Compound	Space group	Theory	Remark	Result
BeZn3S4	P3m1	DFT-r2SCAN	-	volume of the unit cell (8 atoms) 146.4 Å³
Zn2Sn3Mg3O8	No. 99	DFT-PBEsol	-	volume of the unit cell (16 atoms) 200.2 Å³; volume per atom 12.51 Å³
BiNb3	No. 223	DFT-r2SCAN	-	volume of the unit cell (Z = 2) 153.5 Å³
platinum silicide (PtSi)	No. 186	SevenNet-l3i5 (machine-learned potential)	doubtful: it relaxed to a cell whose proportions differ from the given one's by over 8%	volume of the unit cell 75.01 Å³; number of formula units Z 2
SnInScSrO6	No. 146	r2SCAN+D3(BJ)-ATM	-	volume of the unit cell (hexagonal axes, 30 atoms) 394.9 Å³
AlSbF6	No. 148	DFT-r2SCAN	-	volume of the unit cell (hexagonal axes) 324.7 Å³; number of atoms in the cell 24; volume per atom 13.53 Å³
GaNi2Si	No. 187	DFT-r2SCAN	-	volume of the unit cell (Z = 3) 159.4 Å³
ω-niobium metal	-	DFT-r2SCAN	-	volume of the unit cell (3 atoms) 55.09 Å³; volume per atom 18.36 Å³
CuScHf	No. 123	PET-OMat-S (machine-learned potential)	-	volume of the unit cell (6 atoms) 113.8 Å³; volume per atom 18.97 Å³
TiCdSeO6	No. 149	B3LYP	-	volume of the unit cell 106.9 Å³; number of atoms in the cell 9
TiHf4N4	No. 87	DFT-r2SCAN	-	volume of the unit cell (Z = 2) 223.9 Å³
Al4In2P3Sb3	No. 156	DFT-PBEsol	-	volume of the unit cell (Z = 1) 315.3 Å³